With DFT (PBEsol), we obtain for the (001) monoclinic ordered Zr₀.₅Ti₀.₅O₂ surface (P2₁) (t_film = 15.3 Å) a γ_surf of 2.54 J/m^2. Calculations on tetragonal SrZn₂GeSi (I4mm) with PET-OMat-S (machine-learned potential) yield a lowest zone-center optical phonon frequency (negative if imaginary) of -25.02 cm^-1. With r²SCAN+rVV10, we obtain for orthorhombic HfGeTe₃ (Pnma) a mean Bader charge on hafnium atoms of 1.83 e, a mean Bader charge on germanium atoms of 0.43 e and a mean Bader charge on tellurium atoms of -0.75 e. Calculations on La2MgSnN (P4/mmm) with r2SCAN meta-GGA (remark: metallic, and in good metals electrons carry most of the heat) yield a ratio of bulk modulus to shear modulus of 1.60, a speed of longitudinal sound waves of 4.75 km/s, a shear-wave speed cs of 2.78 km/s, a Debye-averaged speed of sound of 3.08 km/s, a T_Debye of 318 K and a κ_min of 0.69 W/(m·K). Calculations on rhombohedral BiSiTe₃ (R-3) (300 K) with r²SCAN+rVV10 yield a median mean free path of heat-carrying phonons of 52 nm, a median group velocity vg of the heat carriers of 1.4 km/s and a median relaxation time of heat-carrying phonons of 30 ps. With HSE06 hybrid DFT, we obtain for tetragonal Lu₃ScS₄F₄ (I4mm) a density of 7.122 g/cm3, an avg. NN distance rNN of 2.497 Å, a unit-cell parameter a of 5.178 Å, a c-axis lattice parameter of 13.46 Å, an average distance between Sc and its 4 nearest neighbours of 2.407 Å and an average distance between Lu and its 4 nearest neighbours of 2.386 Å. Calculations on hole self-trapping in cubic diyttrium tricarbonate (I2₁3) with r2SCAN meta-GGA yield an energy gain upon self-trapping of 1.45 eV, an energy level above the valence band maximum of 3.47 eV, a distortion energy E_dist of 2.02 eV and a hopping barrier of 0.47 eV. Calculations on monoclinic Ba₂V(BO₃)₂ (C2/m) with r²SCAN+U yield a G of 31.2 GPa, a Young's modulus of elasticity of 84.4 GPa, a Poisson's ratio (μ) of 0.35, a density of 5.24 g/cm3, a bulk modulus B of 82.5 GPa and a universal anisotropy index (5G_V/GR + KV/KR − 6) of 8.8. Calculations on tetragonal TiPd₄Zn₃ (I4/mmm) with r2SCAN meta-GGA yield a CIELAB lightness L* of 82, a CIELAB red-green coordinate a* of -2, a b* coordinate in CIELAB colour space of -1 and a CIE 1976 a,b chroma of 3. Calculations on Ba7SrTi8O24 (I4mm) with r2SCAN meta-GGA yield a nearest-neighbour Ti–O distance of 1.82 Å, a nearest-neighbour Sr–O distance of 2.70 Å and a nearest-neighbour Ba–O distance of 2.77 Å. With r²SCAN with spin–orbit coupling, we obtain for trigonal CGSe (P3m1) (remark: The undoped crystal's own electrons and holes change the coefficient by 10 μV/K or more up to 10²⁰ per cm³ at 300 K, up to 10²¹ at 600 K and up to 10²¹ at 900 K, and the second set's often at heavier doping and lower temperature too. Those values, of which some even have their sign reversed, hang on the overlap, and on giving electrons and holes the same relaxation time. r2SCAN can close a real gap. HSE06 gives these bands no gap) a ratio of a-axis electrical conductivity to relaxation time at 300 K without doping of 24 ×10¹⁸ per Ω m s, a ratio of a-axis electrical conductivity to relaxation time at 600 K without doping of 30 ×10¹⁸ per Ω m s, a ratio of a-axis electrical conductivity to relaxation time at 900 K without doping of 37 ×10¹⁸ per Ω m s, a ratio of c-axis electrical conductivity to relaxation time at 300 K without doping of 12 ×10¹⁸ per Ω m s, a ratio of c-axis electrical conductivity to relaxation time at 600 K without doping of 16 ×10¹⁸ per Ω m s and a ratio of c-axis electrical conductivity to relaxation time at 900 K without doping of 20 ×10¹⁸ per Ω m s. Calculations on orthorhombic Fr₂NaInBi₂ (Ibam) with r²SCAN+rVV10 yield a Bi 6p-band center vs. VBM (occupied states) of -1.30 eV.